Simulation summary

F6Li3U (Cmcm) was studied in HSE06, where its formation enthalpy equals -3.42 eV/atom. Within r2SCAN+rVV10, P63/mmc Hf(10-10) on P4/nmm HfSiS(001) is found to have a work of separation of 2.48 J m-2, a d_min (film–substrate) of 2.48 Å and a CPD of -0.695 eV. Within r2SCAN+U, MgO18Sr6W4 (P1) is found to have an effective mass of holes at 5° to the c-axis of 14 mₑ. TaNb2Ru3GeSi2 (Amm2) was studied in N12 (remark: doubtful: the cell and its end members may not have kept one structure), where its ΔE_mix vs. P-62m Ta3Ru3GeSi2 and P-62m Nb3Ru3GeSi2 equals -1.376 meV atom⁻¹. the interface of AlAs with Si0.0625Ge0.9375, coherently strained to (110)-oriented GaAs was studied in HSE06+SOC, where its ΔE_v (AlAs relative to Si0.0625Ge0.9375) equals -1.213 eV, its theoretical energy gap of AlAs equals 1.969 eV and its theoretical energy gap of Si0.0625Ge0.9375 equals 0.736 eV. AmC2FO6Ra (R-3m) was studied in r²SCAN, where its opposite-spin valence band edge below the VBM equals 1.02 eV and its energy separation between the spin-up and spin-down conduction band minima equals 2.57 eV. Within r²SCAN, Ba2O21Ta6Te2(2 0 -1) surface (C2/m) (outermost layer half a layer of O, subsurface O, from the bulk band edges) is found to have a surface ionization potential of 7.69 eV. Within r²SCAN, the random-alloy phase of Sc0.233Mg0.767Se (Fm-3m) is found to have a formation enthalpy of -1.49 eV/atom. ordered In0.75Ga0.25P0.25Sb0.75 (R3m) was studied in HSE06, where its mean atomic volume equals 31.1 Å³ per atom. Within r²SCAN, O6PdSr3Zn (R-3c) is found to have an avg. Bader charge (Sr) of 1.60 e, an avg. Bader charge (Zn) of 1.27 e, an avg. Bader charge (Pd) of 1.38 e and an avg. Bader charge (O) of -1.24 e. Within HSE06, an In interstitial in indium(III) bromide (InBr3) (R-3) (remark: further charges may be stable) is found to have a (+3/+1) defect level above the top of the valence band of 1.77 eV, a (+3/+1) defect level below the bottom of the conduction band of 2.03 eV, a (+1/-1) defect level above the top of the valence band of 3.24 eV and a (+1/-1) defect level below the bottom of the conduction band of 0.56 eV. BFMg2O3(1 1 0) surface (Pnma) (outermost layer half a layer of O2F2, subsurface Mg) was studied in r²SCAN, where its E − E_VBM of occupied surface states equals 0.49 eV, its unoccupied surface-state position below the conduction band edge equals 0.79 eV and its direction-averaged surface stress (tensile positive) equals 1.1 N/m.